Calculated properties

1. ZnCdSe2 (I-42d): r2SCAN+rVV10 shifted to the HSE06 gap n∞ 2.49, ε∞ 6.18, RI at 589 nm 2.76, static electronic birefringence 0.018, birefringence (λ = 589 nm) 0.029, lowest photon energy with direct absorption coefficient α_dir ≥ 1 μm⁻¹ 1.94 eV
2. Re2NiBa4O12 (R-3m): r2SCAN+U shifted to the HSE06 gap n∞ 2.28, ε∞ 5.21, RI at 589 nm 2.40, static electronic birefringence 0.031, birefringence (λ = 589 nm) 0.028, Abbe value 14
3. Tl2LaPuSe4 (P2/m): r2SCAN+rVV10 shifted to the HSE06 gap n∞ 2.57, ε∞ 6.59, RI at 589 nm 2.77, static electronic birefringence 0.055, birefringence (λ = 589 nm) 0.160, lowest photon energy with direct absorption coefficient α_dir ≥ 1 μm⁻¹ 2.46 eV
4. AcCeCs2S4 (P2/m): r2SCAN+rVV10 shifted to the HSE06 gap n∞ 1.97, ε∞ 3.87, RI at 589 nm 2.01, static electronic birefringence 0.059, birefringence (λ = 589 nm) 0.068, Abbe value 28
5. MoBaNaF6 (P312): r2SCAN+U shifted to the HSE06 gap n∞ 1.49, ε∞ 2.22, RI at 589 nm 1.50, static electronic birefringence 0.002, birefringence (λ = 589 nm) 0.001, Abbe value 64
6. TiZnO3 (R-3c): r2SCAN shifted to the HSE06 gap n∞ 2.32, ε∞ 5.36, RI at 589 nm 2.41, static electronic birefringence 0.017, birefringence (λ = 589 nm) 0.013, Abbe value 18
7. Ba3O2Br2 (C2/m): r2SCAN+rVV10 shifted to the HSE06 gap n∞ 1.82, ε∞ 3.32, RI at 589 nm 1.86, static electronic birefringence 0.038, birefringence (λ = 589 nm) 0.041, Abbe value 33
8. InZnBrCl2 (P21/m): r2SCAN+rVV10 shifted to the HSE06 gap n∞ 2.06, ε∞ 4.26, RI at 589 nm 2.15, static electronic birefringence 0.077, birefringence (λ = 589 nm) 0.115, Abbe value 15